Computed values

Q: What does r²SCAN give for LaVO4 in P4/nbm (at 300 K)?
A: The lattice thermal conductivity (κl) along [100] is 5.9 W/m·K, the lattice thermal conductivity along the b axis is 5.9 W/m·K and the lattice thermal conductivity along [001] is 6.8 W/m·K.

Task: estimate the r²SCAN+rVV10 result for the tungsten molybdenum selenide WMo3Se8 in P-6m2 (at a temperature of 300 K).
Answer: lattice contribution to the thermal conductivity 34 W/m·K, lattice thermal conductivity without isotope scattering 37 W/m·K, lattice thermal conductivity at a grain size of 100 nm 15 W/m·K, thermal diffusivity of the lattice 18 mm²/s, volumetric specific heat at constant volume 1.84 MJ/(m³ K) and mode-heat-capacity-weighted average anharmonic linewidth as a percentage of frequency 0.27

Task: estimate the r²SCAN+U result for MoSiP3O11 in R-3c (at 300 K).
Answer: lattice thermal conductivity (κl) along [100] 4.2 W/m·K, lattice thermal conductivity along the b axis 4.2 W/m·K and lattice thermal conductivity along [001] 4.1 W/m·K

Task: estimate the r²SCAN result for the strontium lutetium oxide Sr3Lu4O9 in R3 (at a temperature of 300 K).
Answer: lattice contribution to the thermal conductivity 4.0 W/m·K, lattice thermal conductivity without isotope scattering 4.0 W/m·K, lattice thermal conductivity at a grain size of 100 nm 2.5 W/m·K, thermal diffusivity of the lattice 1.8 mm²/s, volumetric specific heat at constant volume 2.28 MJ/(m³ K) and mode-heat-capacity-weighted average anharmonic linewidth as a percentage of frequency 3.2

Q: What does r²SCAN give for Sr4Zr4O11 in Pm (at 300 K)?
A: The lattice thermal conductivity (κl) along [100] is 2.7 W/m·K, the lattice thermal conductivity along the b axis is 2.1 W/m·K and the lattice thermal conductivity along [001] is 2.7 W/m·K.

Task: estimate the r²SCAN result for RhBO3 in R-3c (at 600 K).
Answer: lattice contribution to the thermal conductivity 27 W/m·K, lattice thermal conductivity without isotope scattering 27 W/m·K, lattice thermal conductivity at a grain size of 100 nm 16 W/m·K, thermal diffusivity of the lattice 7.1 mm²/s, volumetric specific heat at constant volume 3.83 MJ/(m³ K) and mode-heat-capacity-weighted average anharmonic linewidth as a percentage of frequency 1.4

Task: estimate the r²SCAN+rVV10 result for the cesium iron sulfide Cs3Fe2S4 in Pnma (at a temperature of 300 K).
Answer: lattice thermal conductivity (κl) along [100] 0.51 W/m·K, lattice thermal conductivity along the b axis 0.86 W/m·K and lattice thermal conductivity along [001] 0.37 W/m·K

Task: estimate the r²SCAN+U result for SrMo3O6(PO4)2 in P2_1/m (at a temperature of 300 K).
Answer: lattice thermal conductivity (κl) along [100] 1.2 W/m·K

Q: What does r²SCAN give for GeSi64 in P-43m (at a temperature of 300 K) (remark: metallic, and in good metals electrons carry most of the heat; the lattice part leaves out scattering by electrons, so may be too high)?
A: The lattice contribution to the thermal conductivity is 11 W/m·K, the lattice thermal conductivity without isotope scattering is 11 W/m·K, the lattice thermal conductivity at a grain size of 100 nm is 7.7 W/m·K, the thermal diffusivity of the lattice is 6.4 mm²/s, the volumetric specific heat at constant volume is 1.66 MJ/(m³ K) and the mode-heat-capacity-weighted average anharmonic linewidth as a percentage of frequency is 0.80.

Q: What does r²SCAN give for BiScO3 in C2/c (at 300 K)?
A: The lattice thermal conductivity (κl) along [100] is 2.7 W/m·K, the lattice thermal conductivity along the b axis is 2.2 W/m·K and the lattice thermal conductivity along [001] is 2.3 W/m·K.

Task: estimate the r²SCAN+U result for NiPtO4 in Cmmm (at 600 K).
Answer: lattice thermal conductivity (κl) along [100] 15 W/m·K, lattice thermal conductivity along the b axis 7.5 W/m·K and lattice thermal conductivity along [001] 40 W/m·K

Task: estimate the r²SCAN result for LiInSi2O6 pyroxene (at a temperature of 600 K).
Answer: lattice thermal conductivity (κl) along [100] 3.1 W/m·K, lattice thermal conductivity along the b axis 3.3 W/m·K and lattice thermal conductivity along [001] 5.8 W/m·K

Q: What does r²SCAN+rVV10 give for Ba2MnAs2 in Ibam (at 300 K)?
A: The lattice contribution to the thermal conductivity is 1.9 W/m·K, the lattice thermal conductivity without isotope scattering is 1.9 W/m·K, the lattice thermal conductivity at a grain size of 100 nm is 1.4 W/m·K, the thermal diffusivity of the lattice is 1.4 mm²/s, the volumetric specific heat at constant volume is 1.32 MJ/(m³ K) and the mode-heat-capacity-weighted average anharmonic linewidth as a percentage of frequency is 2.0.

Task: estimate the r²SCAN+U result for ZnVSiO5 in P-1 (at a temperature of 600 K).
Answer: lattice contribution to the thermal conductivity 2.7 W/m·K, lattice thermal conductivity without isotope scattering 2.7 W/m·K, lattice thermal conductivity at a grain size of 100 nm 2.4 W/m·K, thermal diffusivity of the lattice 0.79 mm²/s, volumetric specific heat at constant volume 3.40 MJ/(m³ K) and mode-heat-capacity-weighted average anharmonic linewidth as a percentage of frequency 6.0

Task: estimate the r²SCAN result for the yttrium zirconium oxide Y2ZrO5 in Pnma (at a temperature of 300 K).
Answer: lattice thermal conductivity (κl) along [100] 5.9 W/m·K, lattice thermal conductivity along the b axis 7.6 W/m·K and lattice thermal conductivity along [001] 6.8 W/m·K

Q: What does r²SCAN+rVV10 give for the yttrium iodide YI3 in R-3 (at a temperature of 300 K)?
A: The lattice contribution to the thermal conductivity is 0.76 W/m·K, the lattice thermal conductivity without isotope scattering is 0.76 W/m·K, the lattice thermal conductivity at a grain size of 100 nm is 0.63 W/m·K, the thermal diffusivity of the lattice is 0.79 mm²/s, the volumetric specific heat at constant volume is 0.96 MJ/(m³ K) and the mode-heat-capacity-weighted average anharmonic linewidth as a percentage of frequency is 2.5.